DFT results

When HgZn3Se2Te2 in Pm is calculated with PET-OMat-S (machine-learned potential), the unit cell volume is 226.4 Å³ and the number of formula units Z is 1.
When CuAl4 in I4/mmm is calculated with EAM (force field), the unit cell volume (10 atoms) is 157.5 Å³.